Simulation summary

HSE06 predicts that Nb₂Li₁₆ON₈ in #148 has a calculated smallest valence-to-conduction band separation at the same k-point of 4.61 eV and a calculated band-gap energy (incl. SOC) of 4.53 eV. r2SCAN predicts that ScAgSe₂ in #164 has a Froehlich coupling parameter of the electron polaron of 1.03, a polaron binding energy E_pol (electron) of 27 meV, a polaron mass for electrons of 0.73 m_e, an αh of 0.768, a binding energy of the hole polaron of 20 meV and a hole polaron effective mass of 0.43 m_e. OFR2 gives substitutional Ni on the Si site (next to 6 Hf and 2 Si) in HfSi₂ in #15 (substitution level 1/20) a mean density of states in a window of roughly ±0.4 eV centred on EF of 0.258 states/eV per atom. r2SCAN+rVV10 with HSE06 band edges predicts that substitutional F on the S site in HfBa₂Se₂S₂ in #139 has a charge-state transition level (+/0) referenced to the VBM of 1.40 eV and a donor ionization energy (+/0) of 0.01 eV. PET-MAD-S 1.6 (machine-learned potential) gives ZnCu₂SiO₄ in #12 a lowest zone-center optical phonon frequency (negative if imaginary) of 114.2 1/cm, an average lattice thermal conductivity at 300 K of 11.79 W/(m K) and an average κL at 300 K (isotopically pure) of 12.04 W/(m K). r2SCAN0 predicts that Cd₄BeSeTe₄ in #44 has a calculated lowest direct bandgap of 2.557 eV. r2SCAN+rVV10 gives Mg₃Sc₂ in #139 a total magnetic moment per atom of 0.00 Bohr magnetons per atom. r2SCAN+U gives KPuP₂O₈ in #12 a principal EFG component Vzz at the K site of -2.07 ×10²¹ V/m², an EFG asymmetry parameter η at the K site of 0.01, a K NQCC (absolute value) of 3.02 MHz, a maximum potassium nuclear quadrupole resonance (NQR) frequency of 1.51 MHz, a principal EFG component Vzz at the P site of -5.15 ×10²¹ V/m² and an EFG asymmetry parameter η at the P site of 0.20. r2SCAN gives CsKTcO4 in P21/m a convex hull distance ΔE_hull of 32 meV atom⁻¹, an atomization energy per atom of 4.56 eV atom⁻¹ and a density of 3.53 g cm⁻³. OFR2 predicts that WInAl2 in I4/mmm has a cell volume per atom of 16.5 Å³/atom. r2SCAN+rVV10 predicts that the (010) surface of C4H7InO5 in Cmcm (ending in 2 H (out of C2H2) over 2 C (out of C2H2), 4 H, H, 2 C, 4 O, O, 2 H (out of C2H2), 2 In, 2 C (out of C2H2) and 4 H, from the bulk band edges) has a valence band maximum below the vacuum level of 6.01 eV. r2SCAN gives the (101̄0) facet of FeMnSi in #189 (Mn-terminated, with Si beneath) a vacuum work function of 4.41 eV. r2SCAN gives AlPdSc in #62 (remark: metallic, and in good metals electrons carry most of the heat) a K/G of 3.75, a longitudinal wave speed cL of 5.30 km/s, a shear-wave speed cs of 2.35 km/s, an average sound velocity of 2.65 km/s, a Debye temperature of 304 K and a κL,min of 0.82 W/(m K). r2SCAN+rVV10 gives HfTe2 in R-3m a plasmonic figure of merit −ε′/ε″ at 633 nm of 0.32, an absorptance averaged over the solar spectrum in the opaque limit of 58 %, a spectral width of the hyperbolic regime of 0.04 eV and a mean interband ε″ (800–2500 nm) of 7.8. r2SCAN with HSE06 band edges predicts that a S vacancy in TaTlS₃ in #62 (4c site (0.25, 0.25, 0.79), most favorable growth conditions for this defect) (remark: further charges may be stable) has an E_form (EF at midgap) of -0.03 eV. r2SCAN predicts that cubic MgPb₂TeO₆ has a minimum tellurium–oxygen bond distance d_min of 1.92 Å, a minimum magnesium–oxygen bond distance d_min of 2.07 Å and a minimum lead–oxygen bond distance d_min of 2.82 Å. r2SCAN predicts that W₁₀Ba₁₃O₃₉ in #166 has a cell volume per atom of 13.9 Å³/atom. r2SCAN with spin–orbit coupling gives NiPd3 in P63/mmc an orbital moment of Ni for c-axis magnetisation of 0.075 μB, a local orbital moment on Ni for spin quantisation along the a axis of 0.074 μB and a local orbital moment on Pd for spin quantisation along the a axis of 0.030 μB. r2SCAN gives KBC₉N₃F₅ in #14 a calculated band-gap energy of 4.36 eV. r2SCAN+rVV10 gives AgSb₂Se₄ in #12 a principal EFG component Vzz at the Ag site of 4.18 ×10²¹ V/m², an EFG asymmetry parameter η at the Ag site of 0.30, a principal EFG component Vzz at the Sb site of 3.55 ×10²¹ V/m², an EFG asymmetry parameter η at the Sb site of 0.15, a Sb NQCC (absolute value) of 46.6 MHz and a maximum antimony nuclear quadrupole resonance (NQR) frequency of 13.9 MHz. HSE06 gives substitutional Cr on the Zn site in ordered ZnTe₀.₅S₀.₅ in #8 (crystallographic site 2a located at 0, 0, 0) a charge-state transition level (+/0) referenced to the VBM of 0.01 eV, a donor ionization energy (+/0) of 2.09 eV, an acceptor ionization energy (0/-) of 1.61 eV and a charge-state transition level (0/-) under the CBM of 0.49 eV. LDA gives AsAt₃ in #148 (at p = 1.5 GPa) a lowest zone-center optical phonon frequency (negative if imaginary) of 36.79 1/cm. r2SCAN+rVV10 with HSE06 band edges predicts that hexagonal Ru (0001) on InSe (0001) [P6̄m2] (remark: this method failed a lab check: a barrier's change between two metals on one substrate) has a Schottky barrier Φn of 0.00 eV and a Schottky barrier Φp of 1.10 eV. r2SCAN predicts that a neutral Ba vacancy (site 1 of 2) in Ba3Ti2MoO9 in P-3m1 (30-atom cell) has a mean density of states in a window of roughly ±0.4 eV centred on EF of 0.244 states/eV per atom.